First-principles data

Within DFT-PBE, ordered MgTe0.5S0.5 (P4_12_12) is found to have a magnetic moment per atom of 0.00 μ_B/atom.
Bi2Sn2Te5 (P-3m1) was studied in r²SCAN+rVV10, where its calculated density equals 7.11 g cm⁻³, its ΔE vs. competing phases equals 3 meV/atom and its cohesive energy of the solid equals 3.00 eV per atom.